Calculated properties

We ran r2SCAN+rVV10 on LiCd2GaTe4 (space group I-42m) and found that its cell volume (16 atoms) is 512.6 Å³ and its volume per atom is 32.04 Å³.
When Ge1 Ir3 Mn3 Si2 Zr3 (space group Imm2) is calculated with HSE06, the cell volume is 346.4 Å³ and the number of formula units Z is 2.
When C4 Hf2 Sc1 Ti1 (space group P2/m) is calculated with PET-OMAD-S (machine-learned potential), the cell volume is 93.46 Å³ and the number of formula units Z is 1.
We ran r²SCAN on B1 Ba1 Be1 F7 (space group P21) and found that its cell volume (Z = 2) is 259.2 Å³.
We ran CHGNet 0.3.0 (machine-learned potential) on Co3 Ir2 (space group Immm) and found that its cell volume (10 atoms) is 123.0 Å³.
When Cr2 K3 P3 S12 (space group P21/c) is calculated with PBE+U (remark: it relaxed far from the starting structure), the cell volume is 2334 Å³ and the number of formula units Z is 4.
We ran PBEsol on LaCuCoGe2 (space group I-4m2) and found that its cell volume is 171.8 Å³ and its number of formula units Z is 2.
When C15H15F3O (space group P21) is calculated with r2SCAN+rVV10, the cell volume (Z = 2) is 623.6 Å³.
When Al3 Sn1 Ta4 V4 (space group P2/m) is calculated with r²SCAN, the cell volume is 190.3 Å³ and the number of formula units Z is 1.
We ran HSE06 on Ag3 La1 O4 (space group Pm-3n) and found that its cell volume is 228.7 Å³ and its number of atoms in the cell is 16.
We ran SevenNet-0 (machine-learned potential) on B2 Fe2 Pd1 (space group P4/mbm) (remark: doubtful: it relaxed to a cell whose proportions differ from the given one's by over 8%) and found that its cell volume (10 atoms) is 99.08 Å³.
When Ba3 Ga1 O7 Sb1 (space group I4mm) is calculated with HSE06, the cell volume (24 atoms) is 359.3 Å³ and the volume per atom is 14.97 Å³.
We ran r²SCAN on Ti6WIr5 (space group Cmmm) and found that its cell volume is 358.8 Å³ and its number of formula units Z is 2.
When Al1 B2 Ti3 (space group Pmmm) is calculated with r²SCAN, the cell volume is 149.2 Å³, the number of atoms in the cell is 12 and the volume per atom is 12.43 Å³.
When Br2 Mn1 Sb2 V1 (space group Pm) is calculated with LDA (remark: doubtful: the cell isn't fully relaxed), the cell volume (Z = 1) is 130.5 Å³.
When Pt5Sn (space group C2/m) is calculated with PET-OMat-S (machine-learned potential) (remark: doubtful: it relaxed to a cell whose proportions differ from the given one's by over 8%), the cell volume is 197.4 Å³ and the number of atoms in the cell is 12.
We ran r2SCAN+D3(BJ) on Hf3 S1 Te5 (space group P3m1) and found that its cell volume is 262.6 Å³ and its number of atoms in the cell is 9.
When zinc-blende TiC (space group F-43m) is calculated with WC, the cell volume is 103.3 Å³ and the number of formula units Z is 4.
We ran HSE06 on Ca2 Ga1 Pd1 Rh1 (space group Imm2) and found that its cell volume is 212.4 Å³ and its number of atoms in the cell is 10.
We ran rev-vdW-DF2 on Bi1 N1 Sc3 (space group Pm-3m) and found that its cell volume (Z = 1) is 90.78 Å³.
We ran LDA on Cu1 Ga1 P2 Rb1 (space group P-4m2) and found that its cell volume is 114.6 Å³, its number of atoms in the cell is 5 and its volume per atom is 22.93 Å³.
We ran PBEsol on Ru5Rh (space group C2/m) and found that its cell volume (Z = 4) is 320.3 Å³ and its volume per atom is 13.35 Å³.
We ran r²SCAN on Ba1 Ca2 Pt1 Sr1 (space group P4/mmm) and found that its cell volume is 202.7 Å³, its number of formula units Z is 1 and its volume per atom is 40.53 Å³.
We ran HSE06 on Cd4 S2 Se3 Zn1 (space group C2) and found that its cell volume is 525.7 Å³ and its number of atoms in the cell is 20.